DFT results

We ran PET-OMat-S (machine-learned potential) on monoclinic Pt<sub>7</sub>NiGeSi<sub>7</sub> (Pm) and found that its unit-cell volume is 242.2 Å³ and its number of formula units Z is 1.

We ran r2SCAN+rVV10 on monoclinic Ag<sub>3</sub>BiSe<sub>2</sub>S<sub>2</sub> (C2) and found that its unit-cell volume (Z = 2) is 398.7 Å³.

We ran MEAM (force field) on tetragonal Ti<sub>2</sub>Co (I4/mcm) (remark: doubtful: it relaxed to a cell whose proportions differ from the given one's by over 8%) and found that its unit-cell volume is 166.3 Å³, its number of atoms in the cell is 12 and its volume per atom is 13.86 Å³.

When tetragonal NaLa<sub>2</sub>Sb<sub>4</sub> (P-4m2) is calculated with DFT (PBE), the unit-cell volume (7 atoms) is 233.5 Å³.

We ran DFT (r2SCAN) on monoclinic LiNa<sub>2</sub>SbSeS<sub>3</sub> (Cm) and found that its unit-cell volume is 380.5 Å³ and its number of atoms in the cell is 16.

We ran DFT (r2SCAN) on AcCuMgSe3 (P21/m) and found that its unit-cell volume is 289.8 Å³ and its number of formula units Z is 2.

We ran DFT (PBEsol) on W4FeNiB4 (C2/m) and found that its unit-cell volume (20 atoms) is 203.2 Å³.

When chalcopyrite CuInSe2 (I-42d) is calculated with MS2, the unit-cell volume is 389.9 Å³ and the number of atoms in the cell is 16.

When monoclinic ZrSi<sub>2</sub>N<sub>4</sub> (Pm) is calculated with MACE-MPA-0+D3(BJ) (machine-learned potential), the unit-cell volume is 166.3 Å³ and the number of formula units Z is 2.

We ran PET-OMat-S+D3(BJ) (machine-learned potential) on trigonal ordered AlTe<sub>0.5</sub>Se<sub>0.25</sub>S<sub>0.25</sub> (P3m1) and found that its unit-cell volume is 212.7 Å³, its number of atoms in the cell is 8 and its volume per atom is 26.58 Å³.

When naquite (FeSi) is calculated with DFT (r2SCAN), the unit-cell volume (8 atoms) is 85.45 Å³ and the volume per atom is 10.68 Å³.

When tetragonal LaYAl<sub>2</sub>O<sub>6</sub> (I-42m) is calculated with DFT (PBEsol), the unit-cell volume (20 atoms) is 207.7 Å³ and the volume per atom is 10.38 Å³.